First-principles data

plutonium trihydride (PuH3) [I4/mmm, tetragonal] / DFT-r2SCAN / unit cell volume (Z = 2): 74.32 Å³ / volume per atom: 9.290 Å³
Ge5Sb3 [Pm-3m, cubic] / AM05 / unit cell volume: 180.5 Å³ / number of formula units Z: 1
La5Rh2O12 [C2/m, monoclinic] / DFT-r2SCAN / unit cell volume (38 atoms): 579.9 Å³
TlSe-type KInS2 / optB88-vdW / unit cell volume (Z = 4): 412.2 Å³
NiIn2 [Fddd, orthorhombic] / MACE-MPA-0 (machine-learned potential) / unit cell volume (Z = 16): 901.6 Å³
Ta4Nb2C3 [P31m] / TM / unit cell volume (9 atoms): 124.1 Å³
CuWS4 [C2/c] / rev-vdW-DF2 / unit cell volume (24 atoms): 485.1 Å³ / volume per atom: 20.21 Å³
Cs2Ba2AsSb [P4mm, tetragonal] / PET-OMAD-S (machine-learned potential) / unit cell volume: 283.5 Å³ / number of atoms in the cell: 6
ScIBr [P-1, triclinic] / r2SCAN+rVV10 / unit cell volume (12 atoms): 362.8 Å³
Co2VSi [Fm-3m, cubic] / DFT-PBE / unit cell volume: 182.6 Å³ / number of formula units Z: 4
Mg2Sc2Ag3Zn [P-4m2, tetragonal] / DFT-HSE06 / unit cell volume: 151.6 Å³ / number of atoms in the cell: 8
Ca3CrN3 [Cmcm, orthorhombic] / DFT-PBE / unit cell volume: 437.4 Å³ / number of atoms in the cell: 28